Calculated properties

Al6(BO3)5F3 (space group P63/m), electrons by r2SCAN with spin–orbit coupling -> Seebeck coefficient at 600 K and a carrier concentration of 1e+18 cm⁻³ -518 μV/K, Seebeck coefficient at 600 K and a carrier concentration of 1e+19 cm⁻³ -322 μV/K, Seebeck coefficient at 600 K and a carrier concentration of 1e+20 cm⁻³ -142 μV/K
Ru2IrO6 (space group P321) by r2SCAN -> calculated band gap including spin-orbit coupling 0.00 eV
Sn2HfS4Se2 (space group No. 164) by B3PW91 -> calculated band gap 1.94 eV
Zr4Bi4BaRb5CsO18 (space group No. 156) by r2SCAN -> bulk modulus B 57 GPa
ZnTi2N MAX phase by r2SCAN -> magnetization M 0.00 μB/atom
W8V (space group No. 139), +3.6% shear strain between [100] and [001] by r2SCAN -> calculated band gap 0.00 eV
Al2RaSb2O7 (space group No. 155) by HSE06 -> calculated smallest valence-to-conduction band separation at the same k-point 4.79 eV, calculated band gap including spin-orbit coupling 4.50 eV, calculated direct gap E_g,dir with spin-orbit coupling included 4.78 eV
SrTe3O8 (space group P42/m) by r2SCAN -> C11 133 GPa, C12 79.2 GPa, C13 37.0 GPa, C33 341 GPa, C44 6.8 GPa, C66 65.0 GPa
Ba4N2HCl (space group No. 166) by HSE06 -> min. optical phonon freq. at Γ (imag. as negative) 25.33 1/cm
CoScC (space group No. 12) by r2SCAN -> mean interband ε″ (800–2500 nm) 28
Sn5Se4S (space group No. 12) by HSE06 -> calculated band gap 0.00 eV
In5PdMg6 (space group No. 65) by r2SCAN -> atomic volume 21.3 Å³/atom
Cu3Rh2Sr (space group No. 63) by r2SCAN -> mean atoms-in-molecules (AIM) charge on Sr 1.41 e, mean atoms-in-molecules (AIM) charge on Rh -0.58 e, mean atoms-in-molecules (AIM) charge on Cu -0.08 e
Cs2MgSiS4 (space group Fddd) by r2SCAN+rVV10 -> energy separation between the two highest valence bands 0.00 eV
Cd2Ge2SbP3 (space group C2), (201) surface by r2SCAN+rVV10 -> surface energy 0.72 J/m^2
AcLiPH (space group No. 129) by r2SCAN -> energy separation between the two highest valence bands 0.00 eV
MnAsSe, thin (001)-oriented layer, about 8 Å thick (on the ordered crystal's own axes), with Bi for the outermost As by PBEsol+DMFT -> largest long-lived d-shell local moment in the paramagnetic state 3.256 μB, maximum equal-time d-shell moment 3.463 μB
Sc2PS (space group No. 166) by r2SCAN -> zz component of the Sc electric-field-gradient tensor in its principal axis system 0.20 ×10²¹ V/m², Sc-site field-gradient asymmetry parameter 0.00, Sc NQCC (absolute value) 1.05 MHz, maximum scandium nuclear quadrupole resonance (NQR) frequency 0.225 MHz, zz component of the P electric-field-gradient tensor in its principal axis system 0.19 ×10²¹ V/m², P-site field-gradient asymmetry parameter 0.00
TiAl4La4SrO15 (space group No. 65) by r2SCAN -> total (electronic + ionic) dielectric constant 36.9; vs experiment: Sr0.2La0.8Ti0.2Al0.8O3 (alloy): static permittivity = 26.7 (at microwave frequencies)
Cu2NdSr2TlO7 (space group No. 25) by HSE06 (remark: 4f moments left out) -> maximum absolute local magnetic moment on Cu (atomic-sphere integration) 0.68 μB
Ru(0001) deposited on Ga2O3(100) (β-gallia type) by r2SCAN+rVV10 (remark: this method failed a lab check: a work of adhesion's change between two substrates) -> W_sep 1.00 J/m^2, work of adhesion (capped at twice the metal surface energy) 1.00 J/m^2, contact angle (CA) 134 deg
RbLaSiC4N8 (space group No. 82) by r2SCAN -> density of states effective mass for electrons 18 mₑ, electron effective density of states (Nc) at room temperature 1.9e+21 cm^-3, gap to the next-higher conduction band 0.00 eV, effective mass of a hole (m*_h) 5.2 mₑ, hole density-of-states effective mass 8.7 mₑ, N_V (300 K) 6.4e+20 cm^-3
AlZnSbTe (space group No. 160) by PBEsol (remark: doubtful) -> one-third of the trace of the high-frequency dielectric tensor 10.51, long-wavelength index of refraction (isotropic average) 3.241
MgBi2O4 (space group No. 12), (31-2)-oriented surface, top layer Bi, then O, from the bulk band edges by HSE06 -> surface electron affinity χ 2.64 eV
C8H6BrN (space group P-1) by r2SCAN+rVV10 -> distance to the convex hull 311 meV per atom, crystal binding energy relative to isolated atoms 5.08 eV/atom, volumetric mass density 1.80 g/cc
Ag2Sc2S3Se (space group C2), +2% biaxial strain in the (001) plane, other dimensions held by r2SCAN -> total (electronic + ionic) dielectric constant 9.3
Th2NaCs3Te6 (space group No. 12) by r2SCAN+rVV10 -> distance to the convex hull 15 meV per atom, crystal binding energy relative to isolated atoms 4.02 eV/atom, volumetric mass density 5.47 g/cc, DFT+SOC formation energy -1.420 eV/atom
Al7Fe5Sc (space group No. 44) by r2SCAN -> PDOS(E_F) of scandium 3d orbitals per eV per atom of Sc 0.58, PDOS(E_F) of iron 3d orbitals per eV per atom of Fe 0.47, PDOS(E_F) of aluminum 3p orbitals per eV per atom of Al 0.16
Au3Ni4 (space group No. 139), (100)-oriented surface, 4.1 Å film by HSE06 (remark: doubtful: the cells may be in different spin or electronic states, so their differences needn't come from the stated change) -> near-Fermi-level density of states (DOS, window half-width ≈ 0.2 eV) 0.288 states/eV per atom, spin polarization near E_F -5.84 %, maximum site-projected spin moment 1.130 μB
AgPd3Sr2Sb4 (space group No. 115) by r2SCAN -> C11 105 GPa, C12 52.8 GPa, C13 66.6 GPa, C33 113 GPa, C44 22.3 GPa, C66 22.4 GPa
CdBi2Te2Se2 (space group C2) by r2SCAN-L -> calculated band gap 0.56 eV
LuTlCs2F6 (space group No. 225) by r2SCAN -> density of states effective mass for electrons 2.8 mₑ, electron effective density of states (Nc) at room temperature 1.2e+20 cm^-3, gap to the next-higher conduction band 0.48 eV, effective mass of a hole (m*_h) 1.1 mₑ, hole density-of-states effective mass 2.7 mₑ, N_V (300 K) 1.1e+20 cm^-3